Calculations on WAlSeS3 [Amm2] with PBEsol yield a volume of the conventional unit cell (12 atoms) of 232.0 Å³.
Calculations on Na2LiAl(BO3)2 [P-3m1] with r2SCAN yield a volume of the conventional unit cell of 113.9 Å³ and a number of formula units Z of 1.
With PBEsol, we obtain for Ti3Al4 [C2/m] a volume of the conventional unit cell of 222.4 Å³ and a number of atoms in the cell of 14.
With PBEsol, we obtain for ZrSiC2 [Cm] a volume of the conventional unit cell (16 atoms) of 203.0 Å³ and a volume per atom of 12.69 Å³.
With PET-OMAD-S (machine-learned potential), we obtain for InAlAs2 [P3m1] a volume of the conventional unit cell of 407.6 Å³ and a number of formula units Z of 4.
Calculations on Sr2La2O5 [Cmcm] with PBE0 yield a volume of the conventional unit cell of 627.1 Å³ and a number of atoms in the cell of 36.
Calculations on Cs2Rb2TiO4 [P-1] with r2SCAN yield a volume of the conventional unit cell (Z = 2) of 433.3 Å³.
With r2SCAN, we obtain for SrZnSi3 [I4mm] a volume of the conventional unit cell of 193.4 Å³ and a number of formula units Z of 2.
Calculations on CaMnP2O7 [P21/c] with r2SCAN+U yield a volume of the conventional unit cell of 535.9 Å³, a number of formula units Z of 4 and a volume per atom of 12.18 Å³.
Calculations on Hf2VWNi2Si6 [Cm] with r2SCAN yield a volume of the conventional unit cell (24 atoms) of 347.8 Å³.
Calculations on Ga2AlBN4 [R3m] with PBEsol yield a volume of the conventional unit cell (hexagonal axes) of 234.7 Å³ and a number of formula units Z of 3.
Calculations on Nb3Fe3Ni3InGa2 [Imm2] with HSE06 yield a volume of the conventional unit cell (Z = 2) of 334.4 Å³.
Calculations on Mg2YCSb [P4/mmm] with PET-OMAD-S (machine-learned potential) yield a volume of the conventional unit cell of 96.36 Å³ and a number of formula units Z of 1.
With r2SCAN, we obtain for Al2Mo5 [R-3m] a volume of the conventional unit cell (hexagonal axes) of 324.4 Å³, a number of atoms in the cell of 21 and a volume per atom of 15.45 Å³.
With r2SCAN, we obtain for KSc2AsTe2 [P-3m1] a volume of the conventional unit cell (6 atoms) of 167.2 Å³.
Calculations on Na3PuO4 [Fmmm] with PBE0 yield a volume of the conventional unit cell (64 atoms) of 841.9 Å³.
With PBEsol, we obtain for Ba4H4Se4I3Br [Cm] a volume of the conventional unit cell (32 atoms) of 1055 Å³.
Calculations on LaScPd5Si2 [P4/mmm] with r2SCAN yield a volume of the conventional unit cell of 155.4 Å³ and a number of atoms in the cell of 9.
With MACE-MPA-0 (machine-learned potential), we obtain for Gd2ScAlO6 [P4/mmm] a volume of the conventional unit cell (10 atoms) of 117.9 Å³.
Calculations on La2Pd4P3 [I-4m2] with r2SCAN yield a volume of the conventional unit cell (18 atoms) of 340.4 Å³ and a volume per atom of 18.91 Å³.
With EAM (force field), we obtain for FePt5 [C2/m] a volume of the conventional unit cell of 171.1 Å³ and a number of formula units Z of 2.
Calculations on Mg4RhIn3 [P4/mmm] with r2SCAN yield a volume of the conventional unit cell (8 atoms) of 163.9 Å³.
Calculations on TaNbFe [Imma] with HISS yield a volume of the conventional unit cell of 184.7 Å³ and a number of atoms in the cell of 12.
Calculations on WTiC2 [P-6m2] with SevenNet-0 (machine-learned potential) yield a volume of the conventional unit cell (Z = 1) of 42.51 Å³.